DFT results

Formula; Symmetry; Functional; Result
GdMo₅O₈; P2₁/c; r2SCAN+U; "electrons per atom (filled shells, O 2p) 4.9; band centre from the valence band top (filled shells, O 2p) -4.31 eV"
Nb₂ZnIn; P4/mmm; r2SCAN; "electrons per atom (filled shells, In 5p) 2.6; band centre from the Fermi level (filled shells, In 5p) -3.19 eV"
VRu₃Ga₂; P4/mmm; r2SCAN; "electrons per atom (filled shells, V 3d) 3.7; band centre from the Fermi level (filled shells, V 3d) -2.90 eV; electrons per atom (filled shells, Ru 4d) 7.4; band centre from the Fermi level (filled shells, Ru 4d) -2.60 eV; electrons per atom (filled shells, Ga 4s) 1.0; band centre from the Fermi level (filled shells, Ga 4s) -7.60 eV"
Hf₆CrRu₅; Immm; r2SCAN; "electrons per atom (filled shells, Hf 5d) 2.9; band centre from the Fermi level (filled shells, Hf 5d) -2.90 eV; electrons per atom (filled shells, Cr 3d) 5.1; band centre from the Fermi level (filled shells, Cr 3d) -2.04 eV; electrons per atom (filled shells, Ru 4d) 7.4; band centre from the Fermi level (filled shells, Ru 4d) -2.86 eV"
CaCoTe₂O₈; Cmmm; r2SCAN+U; "electrons per atom (filled shells, Co 3d) 7.1; band centre from the valence band top (filled shells, Co 3d) -2.61 eV; electrons per atom (filled shells, Te 5s) 0.7; band centre from the valence band top (filled shells, Te 5s) -10.27 eV; electrons per atom (filled shells, Te 5p) 1.3; band centre from the valence band top (filled shells, Te 5p) -6.09 eV"
K₃AuI₂; Immm; r2SCAN+rVV10; "electrons per atom (filled shells, K 3p) 6.0; band centre from the valence band top (filled shells, K 3p) -12.55 eV; electrons per atom (filled shells, Au 5d) 10; band centre from the valence band top (filled shells, Au 5d) -0.95 eV; electrons per atom (filled shells, I 5p) 5.7; band centre from the valence band top (filled shells, I 5p) -0.97 eV"
Zn4Ga7Al; P-3m1; r2SCAN; "electrons per atom (filled shells, Zn 3d) 9.9; band centre from the Fermi level (filled shells, Zn 3d) -7.83 eV; electrons per atom (filled shells, Ga 4s) 1.3; band centre from the Fermi level (filled shells, Ga 4s) -5.92 eV; electrons per atom (filled shells, Ga 4p) 2.3; band centre from the Fermi level (filled shells, Ga 4p) -4.08 eV"
Y₃NiAl₃Sn₂; P6̄2m; r2SCAN; "electrons per atom (filled shells, Sn 5s) 1.2; band centre from the Fermi level (filled shells, Sn 5s) -8.05 eV; electrons per atom (filled shells, Sn 5p) 3.0; band centre from the Fermi level (filled shells, Sn 5p) -2.79 eV"
C₂₈H₃₂O₄S₂; P1̄; r2SCAN+rVV10; "electrons per atom (filled shells, S 3p) 3.7; band centre from the valence band top (filled shells, S 3p) -4.26 eV"
ordered MnFe₂Ge₀.₅Si₀.₅; P4̄m2; r2SCAN; "electrons per atom (filled shells, Mn 3d) 5.9; band centre from the Fermi level (filled shells, Mn 3d) -2.42 eV; electrons per atom (filled shells, Fe 3d) 6.8; band centre from the Fermi level (filled shells, Fe 3d) -2.54 eV; electrons per atom (filled shells, Ge 4s) 1.4; band centre from the Fermi level (filled shells, Ge 4s) -10.11 eV"
Rb3BaBi(P2O7)2; P21; r2SCAN; "electrons per atom (filled shells, Bi 6p) 1.2; band centre from the valence band top (filled shells, Bi 6p) -4.20 eV; electrons per atom (filled shells, P 3p) 1.1; band centre from the valence band top (filled shells, P 3p) -4.91 eV; electrons per atom (filled shells, O 2p) 5.1; band centre from the valence band top (filled shells, O 2p) -2.54 eV"
BaUSi₂O₈; Cmcm; r2SCAN; "electrons per atom (filled shells, Ba 5p) 5.9; band centre from the valence band top (filled shells, Ba 5p) -10.75 eV; electrons per atom (filled shells, U 6d) 1.7; band centre from the valence band top (filled shells, U 6d) -3.13 eV; electrons per atom (filled shells, U 5f) 2.6; band centre from the valence band top (filled shells, U 5f) -1.50 eV"
ZnAl2; Pnma; r2SCAN; "electrons per atom (filled shells, Zn 3d) 9.9; band centre from the Fermi level (filled shells, Zn 3d) -7.96 eV; electrons per atom (filled shells, Al 3p) 2.4; band centre from the Fermi level (filled shells, Al 3p) -4.53 eV"
La₃Pd₄Au₂; C2/m; r2SCAN; "electrons per atom (filled shells, Au 5d) 9.6; band centre from the Fermi level (filled shells, Au 5d) -4.76 eV"
Ti2Fe2IrPtGa2; P-4m2; r2SCAN; "electrons per atom (filled shells, Pt 5d) 8.9; band centre from the Fermi level (filled shells, Pt 5d) -4.47 eV; electrons per atom (filled shells, Ga 4s) 1.2; band centre from the Fermi level (filled shells, Ga 4s) -7.79 eV; electrons per atom (filled shells, Ga 4p) 2.6; band centre from the Fermi level (filled shells, Ga 4p) -3.93 eV"
ordered KCaSb₀.₅P₀.₅; P4mm; r2SCAN+rVV10; "electrons per atom (filled shells, P 3p) 4.9; band centre from the valence band top (filled shells, P 3p) -0.69 eV"
TlFe₂SnO₆; P1; r2SCAN+U; "electrons per atom (filled shells, Sn 5s) 0.7; band centre from the Fermi level (filled shells, Sn 5s) -7.91 eV; electrons per atom (filled shells, Sn 5p) 0.9; band centre from the Fermi level (filled shells, Sn 5p) -5.49 eV; electrons per atom (filled shells, O 2p) 5.1; band centre from the Fermi level (filled shells, O 2p) -4.14 eV"
Sc₁₀Ga₃Te₃; P6̄2m; r2SCAN; "electrons per atom (filled shells, Sc 3d) 1.9; band centre from the Fermi level (filled shells, Sc 3d) -1.58 eV; electrons per atom (filled shells, Ga 4s) 1.3; band centre from the Fermi level (filled shells, Ga 4s) -6.29 eV; electrons per atom (filled shells, Ga 4p) 2.9; band centre from the Fermi level (filled shells, Ga 4p) -1.73 eV"
TiTa₅C₃; C2/m; r2SCAN; "electrons per atom (filled shells, Ti 3d) 2.8; band centre from the Fermi level (filled shells, Ti 3d) -2.40 eV; electrons per atom (filled shells, Ta 5d) 3.9; band centre from the Fermi level (filled shells, Ta 5d) -3.16 eV; electrons per atom (filled shells, C 2p) 3.3; band centre from the Fermi level (filled shells, C 2p) -4.80 eV"
ScTiAs; P4/nmm; r2SCAN; "electrons per atom (filled shells, As 4p) 4.0; band centre from the Fermi level (filled shells, As 4p) -3.92 eV"
Zr₆Rh₂N; C2/m; r2SCAN; "electrons per atom (filled shells, Zr 4d) 2.9; band centre from the Fermi level (filled shells, Zr 4d) -1.92 eV; electrons per atom (filled shells, Rh 4d) 8.2; band centre from the Fermi level (filled shells, Rh 4d) -3.16 eV; electrons per atom (filled shells, N 2p) 4.1; band centre from the Fermi level (filled shells, N 2p) -4.85 eV"
Ca₅Pd₆Si₆; Im3̄m; r2SCAN; "electrons per atom (filled shells, Pd 4d) 9.4; band centre from the Fermi level (filled shells, Pd 4d) -3.76 eV; electrons per atom (filled shells, Si 3p) 3.3; band centre from the Fermi level (filled shells, Si 3p) -3.02 eV"
YFe₂Ni; R3̄m; r2SCAN; "electrons per atom (filled shells, Y 4d) 2.4; band centre from the Fermi level (filled shells, Y 4d) -2.28 eV; electrons per atom (filled shells, Fe 3d) 6.7; band centre from the Fermi level (filled shells, Fe 3d) -2.68 eV; electrons per atom (filled shells, Ni 3d) 8.8; band centre from the Fermi level (filled shells, Ni 3d) -2.31 eV"
MnIrS₃; R3̄; r2SCAN; "electrons per atom (filled shells, Mn 3d) 5.3; band centre from the Fermi level (filled shells, Mn 3d) -3.38 eV; electrons per atom (filled shells, Ir 5d) 7.5; band centre from the Fermi level (filled shells, Ir 5d) -3.29 eV; electrons per atom (filled shells, S 3p) 4.6; band centre from the Fermi level (filled shells, S 3p) -4.04 eV"